Ca₅N₆Si₂ (space group C2/m) / DFT-r2SCAN / crystallographic density D_x: 3.06 g/cm³ / decomposition energy (negative if stable): 18 meV/atom / energy of cohesion: 5.06 eV/atom
Co₂Ge₂Mn (space group I4/mmm) / DFT-PBE / crystallographic density D_x: 7.34 g/cm³ / decomposition energy (negative if stable): 252 meV/atom / energy of cohesion: 4.23 eV/atom / DOS(E_F): 0.70 per eV per atom
rock-salt ScAs (space group Fm-3m) / DFT-r2SCAN / crystallographic density D_x: 4.85 g/cm³ / decomposition energy (negative if stable): -408 meV/atom / energy of cohesion: 5.04 eV/atom / DOS(E_F): 0.11 per eV per atom [experiment: cohesive energy 4.9 eV per atom (heats of formation)]
Ba₂N₂Zr (space group P-3m1) / vdW-DF-cx / crystallographic density D_x: 6.10 g/cm³ / decomposition energy (negative if stable): 130 meV/atom / DOS(E_F): 0.53 per eV per atom
Cu₈NiS₁₈Zn₉ (space group P31m) / DFT-r2SCAN / crystallographic density D_x: 4.38 g/cm³ / decomposition energy (negative if stable): 48 meV/atom / energy of cohesion: 3.44 eV/atom / DOS(E_F): 0.11 per eV per atom
Cs4H4Se3SO16 (space group P1) / DFT-PBEsol / crystallographic density D_x: 3.661 g/cm³ / mean nearest-neighbour (NN) spacing: 1.620 Å / unit-cell parameter a: 5.980 Å / unit cell dimension b: 8.301 Å / c: 10.04 Å / average distance from S to its 4 nearest neighbors: 1.497 Å
Ti2CuH2 (space group I4/mmm) / rev-vdW-DF2 / crystallographic density D_x: 5.36 g/cm³ / decomposition energy (negative if stable): 54 meV/atom / DOS(E_F): 0.69 per eV per atom
Li2Rh (space group P-3m1) / DFT-PBE / crystallographic density D_x: 4.67 g/cm³ / decomposition energy (negative if stable): 106 meV/atom / energy of cohesion: 3.00 eV/atom / DOS(E_F): 0.75 per eV per atom